First-principles data

With r²SCAN, we obtain for K2Pb2S3 in C2/m a unit cell volume of 461.7 Å³, a number of atoms in the cell of 14 and a volume per atom of 32.98 Å³.
With r²SCAN, we obtain for orthorhombic V2SiO4 in Imma a conventional cell volume of 1118 Å³ and a number of formula units Z of 16.
Calculations on Zr2ScAl9 in P-3m1 with GGA-PBEsol yield a volume of the conventional unit cell (12 atoms) of 202.7 Å³.
With r²SCANh, we obtain for rhombohedral TiGaLaPbO6 in R3 a unit-cell volume (hexagonal axes) of 356.1 Å³ and a number of formula units Z of 3.
With r²SCAN+rVV10, we obtain for tetragonal NiCuHf in I4mm a unit cell volume (6 atoms) of 85.19 Å³ and a volume per atom of 14.20 Å³.
With r²SCAN, we obtain for body-centered cubic Ta a cell volume (2 atoms) of 36.31 Å³ and a volume per atom of 18.15 Å³.
With LDA, we obtain for trigonal Ga3NP2 in P3m1 a cell volume of 99.88 Å³ and a number of atoms in the cell of 6.
Calculations on Y2BiGaS6 in P21/m with r²SCAN+rVV10 yield a conventional cell volume (Z = 2) of 504.4 Å³.
Calculations on defect chalcopyrite Al2CdS4 with r²SCAN+rVV10 yield a cell volume V of 312.5 Å³ and a number of formula units Z of 2.
Calculations on rhombohedral ordered KGe0.5Si0.5B3 in R3m with r²SCAN yield a conventional cell volume (hexagonal axes) of 394.8 Å³, a number of atoms in the cell of 30 and a volume per atom of 13.16 Å³.
With r²SCAN, we obtain for tetragonal NiSmSb2 in P4/nmm a cell volume V of 184.2 Å³, a number of atoms in the cell of 8 and a volume per atom of 23.02 Å³.
Calculations on La2RhIn8 in P4/mmm with GGA-PBEsol yield a cell volume of 267.9 Å³, a number of formula units Z of 1 and a volume per atom of 24.36 Å³.
Calculations on trigonal Mn2SrP2 in P-3m1 with r²SCAN+rVV10 yield a cell volume (Z = 1) of 104.3 Å³.
Calculations on monoclinic ordered Ga0.5In1.5NSb in Pm with r²SCAN yield a volume of the conventional unit cell (8 atoms) of 170.0 Å³ and a volume per atom of 21.25 Å³.
Calculations on hexagonal AgCaAs in P63/mmc with GGA-PBEsol yield a cell volume V of 130.1 Å³, a number of formula units Z of 2 and a volume per atom of 21.68 Å³.
With GGA-PBE, we obtain for cubic NbB12 in Fm-3m a cell volume V of 397.3 Å³ and a number of atoms in the cell of 52.